Rb$_3$KMg$_2$H$_8$ in P$\bar{3}$m1 by DFT-r2SCAN -> energy above hull 42 meV/atom, cohesive energy 2.09 eV/atom, density 2.05 g/cm³
Ca$_3$CuAl$_4$ in Pmmn by DFT-r2SCAN -> colour CIELAB (L*) 80, colour CIELAB (a*) -1, colour CIELAB (b*) 6, colour CIELAB (C*) 6
ilmenite-type TiSnO$_3$ in R$\bar{3}$ by r²SCAN and r²SCAN+rVV10 -> static dielectric constant 22.8
K$_2$Mo$_2$O$_5$(SeO$_3$)$_2$ in Pnma by r²SCAN shifted to the HSE06 gap -> onset of direct absorption at 1 per μm 4.08 eV, calculated onset above band gap 0.02 eV, onset of direct absorption at 10 per μm 4.27 eV, direct absorption at 589 nm 0.00 per μm, efficiency of an ideal solar cell 0.5 μm thick by direct absorption 0.0 %
C$_{18}$H$_{12}$F$_4$ in P$\bar{1}$ by r²SCAN+rVV10 -> elastic constant (C45) -2.6 GPa, elastic constant (C46) -4.2 GPa, elastic constant (C56) 4.2 GPa
BaAg$_2$Zn$_5$ in Immm by DFT-r2SCAN -> interband ε2 (3 eV) 5.8, interband ε2 (5 eV) 3.8
DySI in Pmmn by r²SCAN+rVV10 -> hole mass (along c) 0.77 m_e, hole mass (along a) 0.88 m_e, hole mass (along b) 1.3 m_e
Lu$_2$WO$_6$ in P2$_1$2$_1$2$_1$ by DFT-r2SCAN -> field gradient Vzz (W) 15.7 ×10²¹ V/m², field gradient's asymmetry (W) 0.55
C$_4$H$_2$N$_5$O$_6$Rb in Pc by r²SCAN+rVV10 shifted to the HSE06 gap -> onset of direct absorption at 1 per μm 3.99 eV, calculated onset above band gap 0.01 eV, onset of direct absorption at 10 per μm 3.99 eV, direct absorption at 589 nm 0.00 per μm, efficiency of an ideal solar cell 0.5 μm thick by direct absorption 0.0 %
M'-LuTaO$_4$, H$_{\mathrm{i}}$, in the growth that favours it most by r²SCAN with HSE06 band edges -> formation energy with Fermi level at valence band top (charge +1) -1.95 eV, formation energy with Fermi level at valence band top (charge -1) 6.22 eV
D019 Co$_3$Pt in P6$_3$/mmc by DFT-r2SCAN -> permittivity at 633 nm (ε1) -14, permittivity at 633 nm (ε2) 41
chalcopyrite-type ZnSiP$_2$, at 600 K by DFT-r2SCAN -> cubic forces at classical thermal displacements percent of harmonic 22, four phonon percent of heat carrying phonons scattering 12, tunnelling percent of conductivity 2
SrCuSeF in P4/nmm, Br on Se's site, in the growth that favours it most by r²SCAN with HSE06 band edges -> formation energy with Fermi level in mid gap 1.70 eV
LaMoO4 in C2/c by r²SCAN+U -> rms displacement at 298 K (O, a) 0.091 Å, rms displacement at 298 K (O, b) 0.089 Å, rms displacement at 298 K (O, c) 0.089 Å
Hf2CP in R-3m by DFT-r2SCAN -> interband ε2 (3 eV) 12, interband ε2 (5 eV) 11
YMoB3 in P21/m, (112) surface by DFT-r2SCAN -> surface energy 2.19 J/m²